Calculated properties

Task: estimate the an independent-particle absorption spectrum with spin-orbit coupling (PBE, with HSE06's shift) result for LiPbBr3 (space group R3c) (gap: HSE06, wavelength: 589, thickness: 500).
Answer: Abbe number with SOC 12.3